First-principles data

| crystal | symmetry | system | theory | result |
|---|---|---|---|---|
| InS | P6_3/mmc, no. 194 | absolute temperature 300 K | r2SCAN+rVV10 | 50% thermal conductivity accumulation frequency at 100 nm grain size 62 cm-1; 90% thermal conductivity accumulation frequency at 100 nm grain size 99 cm-1 |
| BiDyPd | F-43m, no. 216 | absolute temperature 300 K | DFT-r2SCAN | 50% thermal conductivity accumulation frequency at 100 nm grain size 67 cm-1; 90% thermal conductivity accumulation frequency at 100 nm grain size 114 cm-1 |
| AcNaS2 | I4_1/amd, no. 141 | absolute temperature 300 K | r2SCAN+rVV10 | 50% thermal conductivity accumulation frequency at 100 nm grain size 47 cm-1; 90% thermal conductivity accumulation frequency at 100 nm grain size 185 cm-1 |
| Sr2InSbO6 | P21/c | at 300 K | DFT-r2SCAN | 50% thermal conductivity accumulation frequency at 100 nm grain size 76 cm-1; 90% thermal conductivity accumulation frequency at 100 nm grain size 369 cm-1 |
| O4PtSn | I4_1md, no. 109 | absolute temperature 300 K | DFT-r2SCAN | 50% thermal conductivity accumulation frequency at 100 nm grain size 105 cm-1; 90% thermal conductivity accumulation frequency at 100 nm grain size 208 cm-1 |
| AsMgMnO6 | P-31c, no. 163 | absolute temperature 300 K | r2SCAN+U | 50% thermal conductivity accumulation frequency at 100 nm grain size 122 cm-1; 90% thermal conductivity accumulation frequency at 100 nm grain size 212 cm-1 |
| Al2As4Ba2Ca | C2/m, no. 12 | absolute temperature 600 K | r2SCAN+rVV10 | 50% thermal conductivity accumulation frequency at 100 nm grain size 55 cm-1; 90% thermal conductivity accumulation frequency at 100 nm grain size 139 cm-1 |
| AgZn2AlTe4 | I-42m | at 300 K | r2SCAN+rVV10 | 50% thermal conductivity accumulation frequency at 100 nm grain size 40 cm-1; 90% thermal conductivity accumulation frequency at 100 nm grain size 95 cm-1 |
| SrMg14FeO16 | Pmmm | at 300 K | r2SCAN+U | 50% thermal conductivity accumulation frequency at 100 nm grain size 175 cm-1; 90% thermal conductivity accumulation frequency at 100 nm grain size 443 cm-1 |
| AuBaFSe | Cmme, no. 67 | absolute temperature 300 K | DFT-r2SCAN | 50% thermal conductivity accumulation frequency at 100 nm grain size 46 cm-1; 90% thermal conductivity accumulation frequency at 100 nm grain size 187 cm-1 |
| BaPd(PO4)2 | C2/m | at 300 K | DFT-r2SCAN | 50% thermal conductivity accumulation frequency at 100 nm grain size 108 cm-1; 90% thermal conductivity accumulation frequency at 100 nm grain size 364 cm-1 |
| AgAlGeTe4 | I-4 | at 300 K | r2SCAN+rVV10 | 50% thermal conductivity accumulation frequency at 100 nm grain size 33 cm-1; 90% thermal conductivity accumulation frequency at 100 nm grain size 63 cm-1 |
| CuGaS2 | Pmn21 | at 300 K | DFT-r2SCAN | 50% thermal conductivity accumulation frequency at 100 nm grain size 51 cm-1; 90% thermal conductivity accumulation frequency at 100 nm grain size 120 cm-1 |
| MoO6Sr3 | R-3, no. 148 | absolute temperature 300 K | DFT-r2SCAN | 50% thermal conductivity accumulation frequency at 100 nm grain size 58 cm-1; 90% thermal conductivity accumulation frequency at 100 nm grain size 157 cm-1 |
| delafossite CuFeO2 | - | absolute temperature 600 K | r2SCAN+U | 50% thermal conductivity accumulation frequency at 100 nm grain size 121 cm-1; 90% thermal conductivity accumulation frequency at 100 nm grain size 274 cm-1 |
| F12Fe2Li3Na3 | Ia-3d, no. 230 | absolute temperature 300 K | r2SCAN+U | 50% thermal conductivity accumulation frequency at 100 nm grain size 47 cm-1; 90% thermal conductivity accumulation frequency at 100 nm grain size 394 cm-1 |
| ClH2HoO2 | P2_1/m, no. 11 | absolute temperature 300 K | r2SCAN+rVV10 | 50% thermal conductivity accumulation frequency at 100 nm grain size 73 cm-1 |
| La2S4Zn | Pnma, no. 62 | absolute temperature 600 K | r2SCAN+rVV10 | 50% thermal conductivity accumulation frequency at 100 nm grain size 37 cm-1; 90% thermal conductivity accumulation frequency at 100 nm grain size 118 cm-1 |
| CuMnS4Sn | Imma, no. 74 | absolute temperature 600 K | DFT-r2SCAN | 50% thermal conductivity accumulation frequency at 100 nm grain size 51 cm-1; 90% thermal conductivity accumulation frequency at 100 nm grain size 136 cm-1 |
| belovite-type FGdNaO12P3Sr3 | - | absolute temperature 600 K | DFT-r2SCAN | 50% thermal conductivity accumulation frequency at 100 nm grain size 53 cm-1; 90% thermal conductivity accumulation frequency at 100 nm grain size 183 cm-1 |
| rock-salt MgSe | Fm-3m | at 300 K | DFT-r2SCAN | 50% thermal conductivity accumulation frequency at 100 nm grain size 104 cm-1; 90% thermal conductivity accumulation frequency at 100 nm grain size 156 cm-1 |
| AlAsCdSe | R3m, no. 160 | absolute temperature 600 K | r2SCAN+rVV10 | 50% thermal conductivity accumulation frequency at 100 nm grain size 74 cm-1; 90% thermal conductivity accumulation frequency at 100 nm grain size 129 cm-1 |
| B2C2Mg | Pnnm, no. 58 | absolute temperature 300 K | DFT-r2SCAN | 50% thermal conductivity accumulation frequency at 100 nm grain size 403 cm-1; 90% thermal conductivity accumulation frequency at 100 nm grain size 745 cm-1 |
| CaBi2Se4 | R-3m | at 600 K | r2SCAN+rVV10 | 50% thermal conductivity accumulation frequency at 100 nm grain size 42 cm-1; 90% thermal conductivity accumulation frequency at 100 nm grain size 114 cm-1 |
| Ag2Al2SeTe3 | C2, no. 5 | absolute temperature 300 K | r2SCAN+rVV10 | 50% thermal conductivity accumulation frequency at 100 nm grain size 35 cm-1; 90% thermal conductivity accumulation frequency at 100 nm grain size 101 cm-1 |
| CaO2SSn | P4mm, no. 99 | absolute temperature 300 K | DFT-r2SCAN | 50% thermal conductivity accumulation frequency at 100 nm grain size 103 cm-1; 90% thermal conductivity accumulation frequency at 100 nm grain size 318 cm-1 |
| Br2Cu3O4Sr2 | I4/mmm, no. 139 | absolute temperature 600 K | DFT-r2SCAN | 50% thermal conductivity accumulation frequency at 100 nm grain size 79 cm-1; 90% thermal conductivity accumulation frequency at 100 nm grain size 300 cm-1 |
| Pd3S8Ta2 | Pbam, no. 55 | absolute temperature 600 K | DFT-r2SCAN | 50% thermal conductivity accumulation frequency at 100 nm grain size 65 cm-1; 90% thermal conductivity accumulation frequency at 100 nm grain size 131 cm-1 |
| Zn3In2F8 | C2/m | at 300 K | r2SCAN+rVV10 | 50% thermal conductivity accumulation frequency at 100 nm grain size 32 cm-1; 90% thermal conductivity accumulation frequency at 100 nm grain size 182 cm-1 |
| MgMn3Te4 | P-4m2 | at 300 K | r2SCAN+rVV10 | 50% thermal conductivity accumulation frequency at 100 nm grain size 39 cm-1; 90% thermal conductivity accumulation frequency at 100 nm grain size 80 cm-1 |
| MnSc2S4 | C2/m | at 300 K | DFT-r2SCAN | 50% thermal conductivity accumulation frequency at 100 nm grain size 85 cm-1; 90% thermal conductivity accumulation frequency at 100 nm grain size 256 cm-1 |
| InLiO4Si olivine | - | absolute temperature 300 K | DFT-r2SCAN | 50% thermal conductivity accumulation frequency at 100 nm grain size 82 cm-1; 90% thermal conductivity accumulation frequency at 100 nm grain size 233 cm-1 |